According to r²SCAN, intermetallic NbRhPt (space group Cmcm) has a plasma frequency ω_p of 4.24 eV, a root mean square (RMS) electron velocity on the Fermi surface of 3.85 ×10⁵ m/s, a ρ_0λ product of 11.7 ×10⁻¹⁶ Ω m², a smallest intraband plasma frequency of 3.29 eV, a largest principal value of ω_p of 4.74 eV and a ρλ product along the best axis of 10.1 ×10⁻¹⁶ Ω m².